Calculated properties

With PBE, we obtain for Mg3As2 (Pn-3m) a conventional cell volume of 240.7 Å³ and a number of formula units Z of 2.
Calculations on NpCo2Ge2 (I4/mmm) with LDA yield a conventional cell volume of 147.7 Å³ and a number of atoms in the cell of 10.
Calculations on TaAl5 (R-3c) with PBEsol yield a conventional cell volume (hexagonal axes) of 577.6 Å³ and a number of formula units Z of 6.
Calculations on LaNi2Sn2 (I4/mmm) with MACE-MPA-0 (machine-learned potential) yield a conventional cell volume (Z = 2) of 212.6 Å³.
Calculations on Li8Sb2O9 (P-1) with r²SCAN yield a conventional cell volume (38 atoms) of 378.5 Å³.
Calculations on Sr2Bi2Se7 (Imma) with PBEsol yield a conventional cell volume of 1315 Å³ and a number of atoms in the cell of 44.
With PET-OMat-S (machine-learned potential), we obtain for FeNiF6 (R-3) a conventional cell volume (hexagonal axes) of 298.4 Å³, a number of atoms in the cell of 24 and a volume per atom of 12.43 Å³.
Calculations on Sr2Au3Pb (R-3m) with r²SCAN yield a conventional cell volume (hexagonal axes) of 449.8 Å³, a number of formula units Z of 3 and a volume per atom of 24.99 Å³.
With r²SCAN, we obtain for 4H-Ge (P63/mmc) a conventional cell volume (8 atoms) of 182.4 Å³.
Calculations on MnFe2Al3 (Cmmm) with HSE06 (remark: doubtful) yield a conventional cell volume of 202.7 Å³, a number of formula units Z of 2 and a volume per atom of 16.89 Å³.
With EAM (force field), we obtain for FePd4Ni4 (C2/m) a conventional cell volume (18 atoms) of 233.4 Å³ and a volume per atom of 12.97 Å³.
Calculations on Hf2TiN (Immm) with PET-OMat-S (machine-learned potential) yield a conventional cell volume of 130.8 Å³ and a number of atoms in the cell of 8.
With PBEsol, we obtain for Rb2GaScO4 (P2/m) a conventional cell volume (8 atoms) of 109.7 Å³.
Calculations on In5AlP3As3 (P3m1) with PET-OMat-S (machine-learned potential) yield a conventional cell volume (12 atoms) of 323.7 Å³.
With r²SCAN, we obtain for NaAu4Ga2 (P21/c) a conventional cell volume (28 atoms) of 512.7 Å³ and a volume per atom of 18.31 Å³.
With r2SCAN+rVV10, we obtain for SrPbO2 (Pmc21) a conventional cell volume of 139.4 Å³, a number of atoms in the cell of 8 and a volume per atom of 17.43 Å³.
Calculations on V3Si5C8 (P3m1) with PBEsol yield a conventional cell volume (Z = 1) of 171.6 Å³.
With r²SCAN, we obtain for rock-salt VC a conventional cell volume of 71.41 Å³ and a number of formula units Z of 4.
With r²SCAN, we obtain for ZrNb2O7 (C2/c) a conventional cell volume (40 atoms) of 495.6 Å³.
With r²SCAN, we obtain for Hf2CoCu3Al2 (P3m1) a conventional cell volume (8 atoms) of 117.9 Å³.
With r²SCAN, we obtain for La2LuSn2 (Immm) a conventional cell volume (Z = 2) of 317.6 Å³ and a volume per atom of 31.76 Å³.
Calculations on ScSbSe2Te (R3m) with PBE+D3(BJ) yield a conventional cell volume (hexagonal axes) of 393.5 Å³, a number of atoms in the cell of 15 and a volume per atom of 26.24 Å³.
With r²SCAN, we obtain for Sc4GeS2 (Cmcm) a conventional cell volume of 543.8 Å³ and a number of formula units Z of 4.
Calculations on CaCu2SiS4 (I-42m) with r²SCAN yield a conventional cell volume (Z = 2) of 313.3 Å³.
Calculations on CuPS4 (C2/c) with r2SCAN+rVV10 yield a conventional cell volume of 577.2 Å³ and a number of atoms in the cell of 24.
With SevenNet-0 (machine-learned potential), we obtain for La2AuAgSi2 (P-6m2) a conventional cell volume of 142.9 Å³ and a number of atoms in the cell of 6.
Calculations on Si3C2Ge (Imm2) with MACE-MPA-0 (machine-learned potential) yield a conventional cell volume of 159.4 Å³ and a number of formula units Z of 2.
Calculations on Na6CoO4 (P42/nmc) with PBE+U yield a conventional cell volume (Z = 2) of 307.1 Å³ and a volume per atom of 13.96 Å³.
Calculations on SrP2N4 (P21) with r²SCAN yield a conventional cell volume of 343.6 Å³, a number of formula units Z of 4 and a volume per atom of 12.27 Å³.
Calculations on 1T-ZrS2 with r2SCAN+D4 yield a conventional cell volume of 69.63 Å³ and a number of atoms in the cell of 3.
With r2SCAN+rVV10, we obtain for Bi2ZnZrO6 (P21/c) a conventional cell volume (40 atoms) of 542.4 Å³ and a volume per atom of 13.56 Å³.
Calculations on YIn2 (Imma) with r²SCAN yield a conventional cell volume (Z = 4) of 307.6 Å³ and a volume per atom of 25.63 Å³.